DFT results

PtPdSrH3 in I4mm; PBEsol; cell volume V 139.4 Å³; number of formula units Z 2
LiBaP7 in P-1; r2SCAN; cell volume V (Z = 2) 505.6 Å³
kesterite ZnAg2SiSe4; MACE-MPA-0 (machine-learned potential); cell volume V 398.8 Å³; number of atoms in the cell 16
Cr4V2Si5 in Ibam; PBE; cell volume V (Z = 4) 541.2 Å³
WNbS4 in P2/m; r2SCAN+D3(BJ); cell volume V (Z = 1) 110.8 Å³
ThTeSe in R-3m; r2SCAN+rVV10; cell volume V (hexagonal axes) 622.3 Å³; number of atoms in the cell 18
Pb2HfTiO6 in R3m; LDA; cell volume V (hexagonal axes, 30 atoms) 384.7 Å³
W3ZnK4O12 in P-1; HSE06; cell volume V 735.6 Å³; number of formula units Z 2; volume per atom 18.39 Å³